DFT results

compound, space group, method, heat capacity per unit mass at 300 K [J/(g K)]
Ga7AlP8, F-43m, r2SCAN, 0.454